Simulation summary

* TiP2S6 (space group Fdd2), holes: r2SCAN+SOC peak thermoelectric power factor per relaxation time at 300 K 13 ×10¹⁰ W/(m K² s), peak thermoelectric power factor per relaxation time at 600 K 19 ×10¹⁰ W/(m K² s), peak thermoelectric power factor per relaxation time at 900 K 20 ×10¹⁰ W/(m K² s)
* ordered BeTe₀.₅S₀.₅ (space group I-42d, #122), n-type carriers: HSE06+SOC peak thermoelectric power factor per relaxation time at 300 K 8.2 ×10¹⁰ W/(m K² s), peak thermoelectric power factor per relaxation time at 600 K 24 ×10¹⁰ W/(m K² s), peak thermoelectric power factor per relaxation time at 900 K 41 ×10¹⁰ W/(m K² s)
* ordered Mg₀.₅Cd₀.₅O (space group R-3m, #166), hole transport: r2SCAN+SOC peak thermoelectric power factor per relaxation time at 300 K 83 ×10¹⁰ W/(m K² s), peak thermoelectric power factor per relaxation time at 600 K 130 ×10¹⁰ W/(m K² s), peak thermoelectric power factor per relaxation time at 900 K 160 ×10¹⁰ W/(m K² s)
* BeAg₂SiTe₄ (space group I-4, #82), n-type carriers: HSE06+SOC peak relaxation-time-normalized power factor at 600 K with S at least 100 μV K⁻¹ in absolute value 16 ×10¹⁰ W/(m K² s)
* β-AlCaNaF₆, hole transport: r2SCAN+SOC (remark: The holes are so heavy that they may hop rather than move in bands, which the calculation assumes) peak thermoelectric power factor per relaxation time at 300 K 2.3 ×10¹⁰ W/(m K² s), peak thermoelectric power factor per relaxation time at 600 K 2.4 ×10¹⁰ W/(m K² s), peak thermoelectric power factor per relaxation time at 900 K 2.6 ×10¹⁰ W/(m K² s)
* double perovskite YBa₂SbO₆, n-type carriers: r2SCAN+SOC peak thermoelectric power factor per relaxation time at 300 K 8.8 ×10¹⁰ W/(m K² s), peak thermoelectric power factor per relaxation time at 600 K 28 ×10¹⁰ W/(m K² s), peak thermoelectric power factor per relaxation time at 900 K 50 ×10¹⁰ W/(m K² s)
* andalusite (Al₂SiO₅), n-type carriers: HSE06+SOC peak thermoelectric power factor per relaxation time at 300 K 2.8 ×10¹⁰ W/(m K² s), peak thermoelectric power factor per relaxation time at 600 K 7.8 ×10¹⁰ W/(m K² s), peak thermoelectric power factor per relaxation time at 900 K 14 ×10¹⁰ W/(m K² s)
* CdPdF6 (space group R-3), holes: HSE06+SOC peak thermoelectric power factor per relaxation time at 300 K 20 ×10¹⁰ W/(m K² s), peak thermoelectric power factor per relaxation time at 600 K 19 ×10¹⁰ W/(m K² s), peak thermoelectric power factor per relaxation time at 900 K 17 ×10¹⁰ W/(m K² s)